First-principles data

According to DFT-LDA, the lithium silver tantalum selenide LiAgTa2Se6 (R3, rhombohedral) has a cell volume (hexagonal axes) of 638.2 Å³ and a number of atoms in the cell of 30.
At the r2SCAN meta-GGA level, HgRhNiIn intermetallic (F-43m, cubic) shows a cell volume (16 atoms) of 254.8 Å³.
At the DFT (PBEsol) level, MgTlO6I (P312, trigonal) shows a cell volume (Z = 1) of 109.6 Å³.
At the SevenNet-0 (machine-learned potential) level, the gallium arsenide GaAs shows a cell volume (Z = 4) of 190.2 Å³ and a volume per atom of 23.78 Å³.
According to vdW-DF-cx, Ru2Ir intermetallic (P63/mmc, hexagonal) has a cell volume of 82.01 Å³ and a number of atoms in the cell of 6.
According to OFR2, TaPd intermetallic (P4/mmm, tetragonal) has a cell volume of 31.67 Å³ and a number of atoms in the cell of 2.
At the r2SCAN meta-GGA level, the magnesium cadmium zinc arsenide MgCdZnAs2 (I41/acd, tetragonal) shows a cell volume of 3698 Å³ and a number of atoms in the cell of 160.
At the r2SCAN meta-GGA level, CsYCd3Te5 (R3m) shows a cell volume (hexagonal axes) of 1119 Å³, a number of formula units Z of 3 and a volume per atom of 37.30 Å³.
According to MACE-MPA-0 (machine-learned potential), the yttrium titanium aluminum oxide Y2TiAlO6 (P4/mmm, tetragonal) has a cell volume of 110.9 Å³ and a number of formula units Z of 1.
According to PET-OMAD-S (machine-learned potential), the mercury bismuth arsenide HgBiAs (R3m, rhombohedral) has a cell volume (hexagonal axes, Z = 3) of 245.4 Å³.
At the HSE06 hybrid DFT level, GdOH (P4/nmm, tetragonal) shows a cell volume of 67.85 Å³ and a number of atoms in the cell of 6.
According to DFT (PBEsol), MoIr (P-3m1) has a cell volume of 118.6 Å³ and a number of atoms in the cell of 8.
At the r2SCAN meta-GGA level, the potassium zirconium oxide KZr2O3 (P63/mmc, hexagonal) shows a cell volume (Z = 2) of 162.5 Å³.
At the r2SCAN meta-GGA level, the gadolinium silicide GdSi (Pnma, orthorhombic) shows a cell volume (Z = 4) of 178.1 Å³.
At the DFT (PBEsol) level, cubic GeSe shows a cell volume (8 atoms) of 172.1 Å³ and a volume per atom of 21.51 Å³.
According to r²SCAN+rVV10, ordered Sr0.5Ca0.5As (P-62m, hexagonal) has a cell volume (12 atoms) of 340.2 Å³.
According to PET-MAD-S 1.6 (machine-learned potential), MoSi2-type Ti2Zn (I4/mmm) has a cell volume of 96.92 Å³ and a number of atoms in the cell of 6.
At the MACE-MPA-0 (machine-learned potential) level, the yttrium scandium indium nitride YSc2InN4 (P2/m, monoclinic) shows a cell volume of 101.0 Å³, a number of formula units Z of 1 and a volume per atom of 12.62 Å³.
At the DFT (PBE) level, Be2PN3 (Imm2) shows a cell volume of 94.80 Å³ and a number of atoms in the cell of 12.
According to r²SCAN+rVV10, the rubidium lead chloride RbPbCl3 (Amm2, orthorhombic) has a cell volume of 290.7 Å³ and a number of formula units Z of 2.
At the r2SCAN meta-GGA level, Na4Li(CN2)2(N3) (I4/mmm) shows a cell volume of 339.1 Å³ and a number of formula units Z of 2.
At the r2SCAN meta-GGA level, FeIr3 intermetallic (R-3m, rhombohedral) shows a cell volume (hexagonal axes) of 166.0 Å³ and a number of atoms in the cell of 12.
According to MACE-MPA-0 (machine-learned potential), B19 VPt (Pmma) has a cell volume (Z = 2) of 57.27 Å³.
According to SCAN, the strontium calcium bismuth oxide Sr4CaBi2O2 (P4/mmm, tetragonal) has a cell volume of 252.3 Å³ and a number of atoms in the cell of 9.